Simulation summary

[r2SCAN+rVV10] Ca3HgO4 [P-3m1]: cell volume V = 120.8 Å³, number of formula units Z = 1